Computed values

Within r²SCAN, NbMg$_{2}$N$_{3}$ (#15) (300 K) is found to have a frequency below which heat is carried in 100 nm grains (50%) of 119 cm-1 and a frequency below which heat is carried in 100 nm grains (90%) of 298 cm-1.
SnSrS$_{2}$ (#14) (300 K) was studied in r2SCAN+rVV10, where its frequency below which heat is carried in 100 nm grains (50%) equals 53 cm-1 and its frequency below which heat is carried in 100 nm grains (90%) equals 137 cm-1.
Within r2SCAN+U, Ni$_{2}$CrTi$_{3}$P$_{6}$O$_{24}$ (#146) (300 K) is found to have a frequency below which heat is carried in 100 nm grains (50%) of 76 cm-1 and a frequency below which heat is carried in 100 nm grains (90%) of 217 cm-1.
Within r²SCAN, wolframite-type zinc molybdate (300 K) is found to have a frequency below which heat is carried in 100 nm grains (50%) of 100 cm-1 and a frequency below which heat is carried in 100 nm grains (90%) of 374 cm-1.
Within r2SCAN+rVV10, SrMg2Bi2 (P-3m1) (at 300 K) is found to have a frequency below which heat is carried in 100 nm grains (50%) of 51 cm-1 and a frequency below which heat is carried in 100 nm grains (90%) of 80 cm-1.
Within r2SCAN+rVV10, AsTe (P-1) (at 300 K) is found to have a frequency below which heat is carried in 100 nm grains (50%) of 31 cm-1 and a frequency below which heat is carried in 100 nm grains (90%) of 72 cm-1.
Na2HgO2 (I4/mmm) (at 300 K) was studied in r²SCAN, where its frequency below which heat is carried in 100 nm grains (50%) equals 69 cm-1 and its frequency below which heat is carried in 100 nm grains (90%) equals 220 cm-1.
Within r2SCAN+U, MnSrSi$_{2}$O$_{6}$ (#15) (600 K) is found to have a frequency below which heat is carried in 100 nm grains (50%) of 103 cm-1 and a frequency below which heat is carried in 100 nm grains (90%) of 541 cm-1.
Ag2PdPt3S8 (P2/m) (at 600 K) was studied in r²SCAN, where its frequency below which heat is carried in 100 nm grains (50%) equals 46 cm-1 and its frequency below which heat is carried in 100 nm grains (90%) equals 159 cm-1.
Within r²SCAN, WZnMg$_{2}$N$_{4}$ (#121) (300 K) is found to have a frequency below which heat is carried in 100 nm grains (50%) of 96 cm-1 and a frequency below which heat is carried in 100 nm grains (90%) of 240 cm-1.
Within r2SCAN+rVV10, SrBaNI (#166) (300 K) is found to have a frequency below which heat is carried in 100 nm grains (50%) of 58 cm-1 and a frequency below which heat is carried in 100 nm grains (90%) of 135 cm-1.
AlCdGd$_{3}$S$_{7}$ (#173) (600 K) was studied in r²SCAN, where its frequency below which heat is carried in 100 nm grains (50%) equals 35 cm-1 and its frequency below which heat is carried in 100 nm grains (90%) equals 104 cm-1.
MgMnO$_{5}$P (#9) (600 K) was studied in r2SCAN+U, where its frequency below which heat is carried in 100 nm grains (50%) equals 94 cm-1 and its frequency below which heat is carried in 100 nm grains (90%) equals 459 cm-1.
PtZrGe (#216) (300 K) was studied in r²SCAN, where its frequency below which heat is carried in 100 nm grains (50%) equals 82 cm-1 and its frequency below which heat is carried in 100 nm grains (90%) equals 162 cm-1.
gadolinium oxyselenide (Gd$_{2}$O$_{2}$Se) (#164) (600 K) was studied in r²SCAN, where its frequency below which heat is carried in 100 nm grains (50%) equals 86 cm-1 and its frequency below which heat is carried in 100 nm grains (90%) equals 143 cm-1.
MnPtS4 (C2/m) (at 600 K) was studied in r2SCAN+rVV10, where its frequency below which heat is carried in 100 nm grains (50%) equals 87 cm-1 and its frequency below which heat is carried in 100 nm grains (90%) equals 155 cm-1.